Computed values

LuNiZnIn4 (P4/mmm) / DFT (PBEsol) / density ρ 8.99 g/cc / D(E_F) 0.31 per eV per atom